Computed values

Sn$_3$Ge$_4$SiC$_2$ (space group Cm, No. 8) / DFT-PBEsol / cell volume V: 417.9 Å³ / number of atoms in the cell: 20
Be$_2$SiO$_4$ (space group R$\bar{3}$, No. 148) / DFT-r2SCAN / cell volume V (hexagonal axes): 1113 Å³ / number of atoms in the cell: 126
Li$_3$PS$_4$ (space group I$\bar{4}$2m, No. 121) / BLYP+D3(BJ) / conventional cell volume (16 atoms): 290.5 Å³
KPbF$_2$Br (space group Cmcm, No. 63) / DFT-r2SCAN / conventional cell volume (20 atoms): 453.1 Å³
Sn$_5$PbTe$_6$ (space group P$\bar{3}$1m, No. 162) / HSE03 / unit cell volume: 398.6 Å³ / number of formula units Z: 1
NaTa$_{11}$B$_4$Bi$_2$ (space group Pmmm, No. 47) / DFT-r2SCAN / cell volume (18 atoms): 296.6 Å³
GeO$_2$ (space group P6$_4$22, No. 181) / rigid-ion Morse (force field) / unit cell volume: 153.8 Å³ / number of formula units Z: 3 / volume per atom: 17.09 Å³
InGaSbAs (space group Pm, No. 6) / SevenNet-l3i5 (machine-learned potential) / volume of the conventional unit cell: 238.1 Å³ / number of atoms in the cell: 8
CaGeN$_2$ (space group P2$_1$2$_1$2$_1$, No. 19) / DFT-r2SCAN / unit cell volume (Z = 4): 208.6 Å³
Ca$_2$Ni$_7$ (space group R$\bar{3}$m, No. 166) / DFT-r2SCAN / unit-cell volume (hexagonal axes): 751.7 Å³ / number of atoms in the cell: 54
BaI$_2$ (space group Pnma, No. 62) / DFT-PBEsol / cell volume (12 atoms): 484.0 Å³
NiSi$_2$ (space group Fm$\bar{3}$m, No. 225) / PET-OMAD-S (machine-learned potential) / volume of the conventional unit cell: 157.0 Å³ / number of formula units Z: 4
Ga$_2$Al$_2$PSb$_2$As (space group C2, No. 5) / PET-OMAD-S (machine-learned potential) / unit cell volume (16 atoms): 397.3 Å³
Rb$_2$MnF$_5$Br (space group I4mm, No. 107) / r2SCAN+rVV10 / cell volume: 332.2 Å³ / number of atoms in the cell: 18
Sr$_3$La$_2$O$_6$ (space group C2/m, No. 12) / DFT-r2SCAN / unit cell volume: 411.0 Å³ / number of formula units Z: 2
AuLaO$_2$ (space group P6$_3$/mmc, No. 194) / SCAN+rVV10 / conventional cell volume (Z = 2): 125.1 Å³ / volume per atom: 15.64 Å³